DFT results

D022 NbAl3 (I4/mmm) by mBEEF -> calculated electronic band gap 0.0 eV [measured: NbAl3 (tI8 (Al3Ti type), I4/mmm): band gap = 0 eV (a metal, no gap)]
N1 Ti1 Zr4 (#15), dilute Cu impurity by r2SCAN -> dissolution energy of copper 1.60 eV, heat of solution of copper at its solubility limit 2.19 eV, Cu-induced volume change per dopant atom -9.8 Å³, ΔH_sol(saturation) − ΔH_sol(elemental reference) 0.59 eV
Cmcm NiB(111) on top of Pmc2₁ AlGaN₂(010) [wurtzite (10-10)], coincidence cell 3 by r2SCAN+rVV10 (remark: this method failed a lab check: work of separation) -> separation work 2.36 J/m^2
CuInGeS4 (I-4), +3% biaxial strain in the (100) plane, other dimensions held by r2SCAN (remark: without LO-TO splitting) -> highest optical phonon frequency at Γ 364 cm^-1
HfB12 (Fm-3m) by PBEsol with spin–orbit coupling -> SC transition temperature (mu star = 0.10) 5.1 K, SC transition temperature (mu star = 0.16) 2.6 K
65.4Bi₂O₃-13.1Nb₂O₅-8.4Ta₂O₅-13.1TiO₂ glass (mol%) by r2SCAN+rVV10 (remark: a learned potential made the glass) -> average Bi Born effective charge Z* 4.24 e, average Nb Born effective charge Z* 5.85 e, average O Born effective charge Z* -2.63 e, average Ta Born effective charge Z* 6.13 e, average Ti Born effective charge Z* 4.49 e
Al1 Ga2 Mg6 (#12) by r2SCAN -> mean Bader effective charge Q_B of Mg 1.07 e, mean Bader effective charge Q_B of Ga -2.50 e, mean Bader effective charge Q_B of Al -1.44 e
K4P3 (Cmcm), holes by r2SCAN with spin–orbit coupling (remark: The undoped crystal's own electrons and holes change the coefficient by 10 μV/K or more up to 10²¹ per cm³ at 300 K, up to 10²¹ at 600 K and up to 10²¹ at 900 K, and the second set's often at heavier doping and lower temperature too. Those values, of which some even have their sign reversed, hang on the overlap, and on giving electrons and holes the same relaxation time. r2SCAN can close a real gap. HSE06 gives these bands no gap) -> Seebeck coefficient α for a doping density of 1e+21/cm³ at 300 K 1 μV K⁻¹
Al2 Mg3 N4 (#15), n-type carriers by r2SCAN with spin–orbit coupling -> Seebeck coefficient α for a doping density of 1e+18/cm³ at 900 K -481 μV K⁻¹, Seebeck coefficient α for a doping density of 1e+19/cm³ at 900 K -286 μV K⁻¹, Seebeck coefficient α for a doping density of 1e+20/cm³ at 900 K -117 μV K⁻¹
P4/mmm TiAl(110) on top of I-42d CuPN₂(101) by r2SCAN+rVV10 -> minimum distance across the interface d_min 1.91 angstrom, interfacial dipole -0.48 eV
Nb2 O9 Sr4 (#176), mobile holes (h⁺) by HSE06 with spin–orbit coupling -> Seebeck coefficient α for a doping density of 1e+18/cm³ at 900 K 824 μV K⁻¹, Seebeck coefficient α for a doping density of 1e+19/cm³ at 900 K 626 μV K⁻¹, Seebeck coefficient α for a doping density of 1e+20/cm³ at 900 K 428 μV K⁻¹, Seebeck coefficient α for a doping density of 1e+21/cm³ at 900 K 229 μV K⁻¹
K3NaCu2As2 (Pm), Mg substituting for Na, 1 in 4 by HSE06 -> calculated maximum bandgap in the neighbourhood of the Fermi energy 1.432 eV, calculated gap between the highest occupied and lowest unoccupied levels 0.000 eV
F-43m GaAs(111)A grown on R3m Sb₂TeSe₂(0001), coincidence cell 2 by r2SCAN+rVV10 with HSE06 band edges -> VBM of GaAs relative to Sb₂TeSe₂ 0.752 eV, CBM of GaAs relative to Sb₂TeSe₂ 1.55 eV
Sc2SeS2 (Immm) by r2SCAN -> highest LO frequency of the IR-active modes 414 cm^-1
Cmcm Sr3Sn2O7(100) on I4mm BaSrTi2O6(110) [perovskite (100)] by r2SCAN+rVV10 -> separation work 3.00 J/m^2, minimum distance across the interface d_min 1.94 angstrom, interfacial dipole -2.70 eV
Ge1 La1 Rh2 (#63) by r2SCAN -> number of electrons in occupied 4s states per Ge atom 1.3, germanium 4s band centre (filled states only, Fermi level at zero) -9.27 eV, number of electrons in occupied 4p states per Ge atom 2.7, germanium 4p band centre (filled states only, Fermi level at zero) -3.51 eV
Cu2 F12 Si1 Sn1 (#2) by r2SCAN -> ΔE_f -2.6 eV per atom
C12H10Br3N3O2 (P-1) by r2SCAN+rVV10 -> electron band mass 4.20 m₀
Dy2O3 (P-3m1), Dy vacancy, in the growth that favours it most by r2SCAN with HSE06 band edges (remark: further charges may be stable) -> energy of formation for net charge +3 with the electron chemical potential at the VBM 3.26 eV, energy of formation for net charge +2 with the electron chemical potential at the VBM 3.05 eV, energy of formation for net charge +1 with the electron chemical potential at the VBM 3.96 eV, energy of formation for net charge 0 with the electron chemical potential at the VBM 5.14 eV, energy of formation for net charge -1 with the electron chemical potential at the VBM 6.23 eV, energy of formation for net charge -3 with the electron chemical potential at the VBM 9.00 eV
Br5 Cs2 Rb3 (#12), Ba_Rb defect, at (0, 0, 0), Wyckoff 2a by HSE06 -> transition level ε(+/0) measured from the VBM 4.99 eV, transition level ε(+/0) measured down from the CBM 0.21 eV
potassium hypochromate (#42) by r2SCAN+U -> cell volume per atom 17 Å3/atom
C₁₀H₆AgNO₂ (#2) by r2SCAN+rVV10 -> effective mass m_n* for electrons 19° away from [11−1] 2.4 m₀, effective mass m_n* for electrons 17° away from [1−11] 5.1 m₀, effective mass m_n* for electrons 19° away from [111] 7.5 m₀
D019 Fe3Ge (P63/mmc) by r2SCAN -> net spin moment 1.9 μ_B/atom [measured: saturation moment per atom = 1.43 μB (Ni3Sn type)]
Ge1 Mn1 S4 (#12) by r2SCAN+rVV10 -> net spin moment 0.0 μ_B/atom
Sc3Cu3Ge2Si (P-62m) by r2SCAN -> number of electrons in occupied 3d states per Sc atom 1.9, scandium 3d band centre (filled states only, Fermi level at zero) -2.35 eV, number of electrons in occupied 3d states per Cu atom 9.7, copper 3d band centre (filled states only, Fermi level at zero) -3.53 eV, number of electrons in occupied 4s states per Ge atom 1.4, germanium 4s band centre (filled states only, Fermi level at zero) -9.21 eV
glassy Ta₈₀P₂₀ by r2SCAN (remark: a learned potential made the glass; this method failed its lab check) -> thermal conductivity (electronic + lattice) at 300 K 4.40 W/m·K, thermal conductivity (electronic, 300 K) 3.91 W/m·K, phonon contribution to the thermal conductivity at 300 K 0.48 W/m·K
Na2HgSe2 (I4/mmm) by r2SCAN+rVV10 shifted to the HSE06 gap -> RI at 589 nm (polarization ⊥ c) 2.00, refractive index along the c axis at 589 nm 2.79
Al1 Mn1 Pb2 S5 (#36) by r2SCAN -> avg. Bader vol. (Pb) 24.2 Å³, avg. Bader vol. (Mn) 11.0 Å³, avg. Bader vol. (Al) 5.1 Å³, avg. Bader vol. (S) 27.8 Å³
Fe1 Ga2 Rh4 Zn1 (#123) by r2SCAN -> CIELAB lightness L* 79, a* (CIELAB colour) 0.00, b* (CIELAB color) 1, metric chroma C*_ab 1
BaBiSbO6 (P-31c) by r2SCAN -> zz component of the Ba electric-field-gradient tensor in its principal axis system -8.50 ×10²¹ V/m², η_Q(Ba) 0.00, abs(C_Q) for Ba 48.5 MHz, highest nuclear quadrupole resonance frequency of barium 24.3 MHz, zz component of the Bi electric-field-gradient tensor in its principal axis system 11.9 ×10²¹ V/m², η_Q(Bi) 0.00
Am2 Br6 Li1 (#12) by r2SCAN+rVV10 -> Fermi-level DOS including spin-orbit effects 0.85 per eV per atom
Ca4 S3 Se1 (#123), mobile holes (h⁺) by HSE06 with spin–orbit coupling -> max. power factor/τ (T = 300 K) 5.1 ×10¹⁰ W/(m K² s), max. power factor/τ (T = 600 K) 14 ×10¹⁰ W/(m K² s), max. power factor/τ (T = 900 K) 26 ×10¹⁰ W/(m K² s)